Computed values

## Mn2SnOF4 [Imm2, no. 44]
r2SCAN meta-GGA results
cell volume (16 atoms): 226.6 Å³
volume per atom: 14.16 Å³

## LiMgLa2Au4Zn4 [C2/m]
DFT (PBEsol) results
cell volume: 467.4 Å³
number of formula units Z: 2
volume per atom: 19.47 Å³

## Cu2SnBi [P3m1, no. 156]
PET-OMat-S (machine-learned potential) results
cell volume: 329.5 Å³
number of atoms in the cell: 16

## Li4ThTe4 [P-3m1]
r2SCAN+D4 results
cell volume: 259.4 Å³
number of atoms in the cell: 9

## GePbCSn [P3m1, no. 156]
DFT (PBE) results
cell volume (Z = 1): 92.57 Å³

## Sr2AuO3 [Cmcm, no. 63]
r2SCAN+rVV10 results
cell volume (48 atoms): 753.1 Å³
volume per atom: 15.69 Å³

## Pd2NiGa [Fm-3m, no. 225]
r2SCAN meta-GGA results
cell volume: 215.2 Å³
number of formula units Z: 4

## ScNbP [Pnma, no. 62]
PET-OMAD-S (machine-learned potential) results
cell volume (Z = 4): 199.0 Å³

## V4C3H [R-3m, no. 166]
r2SCAN meta-GGA results
cell volume (hexagonal axes): 207.1 Å³
number of atoms in the cell: 24

## In2S2Te [R3m, no. 160]
vdW-DF2 results
cell volume (hexagonal axes, 15 atoms): 429.5 Å³

## KLiMgTe2 [P3m1]
r2SCAN meta-GGA results
cell volume (Z = 1): 157.9 Å³
volume per atom: 31.58 Å³

## Lu2Hf5O13 [C2]
HSE06 hybrid DFT results
cell volume: 474.0 Å³
number of formula units Z: 2

## Co [Fm-3m]
r2SCAN meta-GGA results
cell volume (4 atoms): 43.30 Å³

## K2Au2SnS4 [P-1]
DFT (PBEsol) results
cell volume: 479.9 Å³
number of formula units Z: 2

## Mg2Si2PSb3 [C2, no. 5]
OFR2 results
cell volume: 434.0 Å³
number of formula units Z: 2

## rock-salt niobium(IV) carbide [Fm-3m, no. 225]
r2SCAN meta-GGA results
cell volume (8 atoms): 90.02 Å³